DFT results

| Crystal | Method | Result |
|---|---|---|
| I-42d CdGeAs2(110) on F-43m InP(110) | r2SCAN+rVV10 | work of separation (WoS) 1.48 J/m²; minimum atom–atom distance between film and substrate 2.37 Å; interface dipole potential -0.0109 eV |
| Fm-3m MgS(100) on I-42d CuGaS2(110) | r2SCAN+rVV10 | work of separation (WoS) 0.613 J/m²; minimum atom–atom distance between film and substrate 2.42 Å; interface dipole potential -1.34 eV |
| NbN (100) (Fm-3m)/Ru (10-10) (P6₃/mmc) | r2SCAN+rVV10 | work of separation (WoS) 3.79 J/m²; minimum atom–atom distance between film and substrate 2.24 Å; work function of NbN minus that of Ru -1.74 eV |
| BN (0001) (P6₃/mmc)/AlN (10-10) (P6₃mc) | r2SCAN+rVV10 | work of separation (WoS) 0.521 J/m²; minimum atom–atom distance between film and substrate 1.64 Å; interface dipole potential -0.0889 eV |